crystal  space group  method  result
Cs₂Np₂RhSe₆  P1̄, #2  r2SCAN+rVV10  energy above the ground-state hull 94 meV atom⁻¹; cohesive energy E_c 4.40 eV/atom; D(E_F) 0.23 per eV per atom; band-structure Sommerfeld coefficient γ_band 5.8 mJ/(mol K²); calculated density 6.21 g/cm3; spin-orbit-corrected formation energy per atom -1.343 eV/atom
In₂LaSr  P2₁/m, #11  r2SCAN  energy above the ground-state hull 7 meV atom⁻¹; cohesive energy E_c 3.24 eV/atom; D(E_F) 0.49 per eV per atom; band-structure Sommerfeld coefficient γ_band 4.60 mJ/(mol K²); calculated density 5.45 g/cm3